First-principles data

C24H12Br2O6 [P-1, no. 2]; r²SCAN+rVV10; mean Bader charge (C): 0.23 e; mean Bader charge (H): 0.13 e; mean Bader charge (O): -1.16 e; mean Bader charge (Br): -0.05 e
Mg3AgGa4 [Immm]; r2SCAN; mean Bader charge (Mg): 1.52 e; mean Bader charge (Ag): -0.58 e; mean Bader charge (Ga): -0.99 e
Ge1 La2 Se1 [Pmmn, no. 59]; r²SCAN+rVV10; mean Bader charge (La): 1.59 e; mean Bader charge (Ge): -1.80 e; mean Bader charge (Se): -1.38 e
Br8 In3 Mn1 Tl3 [R-3m, no. 166]; r²SCAN+U+rVV10; mean Bader charge (Tl): 0.67 e; mean Bader charge (Mn): 1.36 e; mean Bader charge (In): 0.73 e; mean Bader charge (Br): -0.70 e
C2H12FeN10O6 [P-1, no. 2]; r²SCAN+rVV10; mean Bader charge (Fe): 1.77 e; mean Bader charge (C): 1.51 e; mean Bader charge (O): -1.27 e; mean Bader charge (N): -0.48 e; mean Bader charge (H): 0.64 e
Hf2 Ni1 Rh5 [Pbam, no. 55]; r2SCAN; mean Bader charge (Hf): 1.76 e; mean Bader charge (Ni): -0.24 e; mean Bader charge (Rh): -0.66 e
LaMgAg2 [Amm2]; r2SCAN; mean Bader charge (La): 1.39 e; mean Bader charge (Mg): 1.29 e; mean Bader charge (Ag): -1.34 e
Sc5Co4Ir [P4/mmm]; r2SCAN; mean Bader charge (Sc): 1.47 e; mean Bader charge (Co): -1.39 e; mean Bader charge (Ir): -1.80 e